First-principles data

## tetragonal AgLaYZn (110) surface (P4mm), slab thickness = 5.1 Å
WC results
work function: 2.29 eV

## bixbyite scandia, N<sub>O</sub>-V<sub>O</sub> complex
HSE06 results
remark: N_O–v_O(+6) may not be converged
net spin moment (charge +6): 1 μB

## monoclinic Br<sub>3</sub>HgLi (C2/m)
rVV10 results
lowest optical phonon at the zone centre (negative if imaginary): 14.37 cm⁻¹

## orthorhombic AsHg<sub>4</sub>I<sub>5</sub> (Cmce)
r2SCAN+rVV10 results
energy above hull: 0.0 meV/atom
cohesive energy: 1.62 eV/atom
density: 6.94 g/cm³
formation energy with spin-orbit coupling: -0.289 eV/atom

## rhombohedral BBr<sub>2</sub>O<sub>3</sub>RbZn<sub>2</sub> (R32)
PBEsol results
formation energy: -1.80 eV per atom

## monoclinic K<sub>2</sub>Ni(C<sub>4</sub>O<sub>2</sub>S<sub>2</sub>)<sub>2</sub>·2H<sub>2</sub>O (P2<sub>1</sub>/c)
r2SCAN+rVV10 results
quadrupole coupling size (Ni): 71.8 MHz
highest NQR line (Ni): 36.9 MHz

## Cu2ZrIn (Fm-3m)
r2SCAN results
magnetic moment: 0.00 μB per atom

## trigonal Cu<sub>2</sub>LiP<sub>2</sub>Y (P-3m1)
HSE06 + SOC results
undoped Seebeck coefficient (300 K): -13 μV/K
undoped Seebeck coefficient (600 K): -20 μV/K
undoped Seebeck coefficient (900 K): -22 μV/K

## triclinic C<sub>14</sub>H<sub>30</sub>CuN<sub>8</sub>O<sub>2</sub>S<sub>2</sub> (P-1)
r2SCAN+rVV10 results
electron effective mass: 8.10 electron masses

## orthorhombic Ag<sub>2</sub>In<sub>2</sub>Mg (Pmmn)
r2SCAN results
colour CIELAB (L*): 86
colour CIELAB (a*): -1
colour CIELAB (b*): -4
colour CIELAB (C*): 5

## Pt3Te2 (R32)
PBEsol + SOC results
highest phonon energy: 24 meV

## Sr4HfZr3O12 (P-1)
r2SCAN results
electron Frohlich coupling: 2.55
electron polaron binding: 193 meV
electron polaron mass: 1.3 m_e
mean longitudinal polar phonon: 73 meV